Calculated properties

Q: What does DFT (r2SCAN) give for Ru2LiO4 (No. 227)?
A: The magnetic moment per formula unit is 3.00 μB.

Q: What does PBEsol+SOC give for Bi2CuRuO6 (No. 146) (remark: not the ground state; doubtful: the cell's symmetry or starting geometry may have kept it from a lower structure)?
A: The magnetic moment per formula unit is 1.17 μB.

Task: estimate the DFT (r2SCAN) result for Mn4Cs3P3Cl2 (No. 123).
Answer: magnetic moment per formula unit 0.00 μB

Q: What does DFT (r2SCAN) give for CdHg3Mg4Li8P8 (No. 81)?
A: The magnetic moment per formula unit is 0.00 μB.

Q: What does PBEsol+SOC give for full-Heusler AlCo2Mn?
A: The magnetic moment per formula unit is 4.02 μB.

Task: estimate the DFT (r2SCAN) result for Ni3Fe2 (No. 12).
Answer: magnetic moment per formula unit 7.97 μB

Q: What does DFT (r2SCAN) give for Fe6MoTaHf (No. 109)?
A: The magnetic moment per formula unit is 13.7 μB.

Task: estimate the r2SCAN+rVV10 result for RuLiCs2Br6 (No. 164).
Answer: magnetic moment per formula unit 0.00 μB

Task: estimate the DFT (r2SCAN) result for Li2ReO3 (R-3c).
Answer: magnetic moment per formula unit 0.00 μB

Task: estimate the DFT (r2SCAN) result for YPON2 (No. 62).
Answer: magnetic moment per formula unit 0.00 μB

Q: What does DFT (r2SCAN) give for XeIBr (No. 14)?
A: The magnetic moment per formula unit is 0.00 μB.

Q: What does DFT-PBEsol give for Sn2Ni2CoS2 (No. 12)?
A: The magnetic moment per formula unit is 0.94 μB.

Q: What does DFT (r2SCAN) give for HfN (No. 194)?
A: The magnetic moment per formula unit is 0.00 μB.

Task: estimate the r2SCAN+U result for Cr4Na3F12 (No. 148).
Answer: magnetic moment per formula unit 15.00 μB

Task: estimate the DFT (r2SCAN) result for Ru6ScP4 (No. 187).
Answer: magnetic moment per formula unit 0.00 μB

Q: What does DFT-PBEsol give for PbRuZr6Se (No. 174)?
A: The magnetic moment per formula unit is 0.00 μB.